First-principles data

DFT-PBEsol gives Cd4SSe3 (Cm, #8) an average nearest-neighbor distance around Se (CN = 4) of 2.631 Å and an average nearest-neighbor distance around S (CN = 4) of 2.550 Å.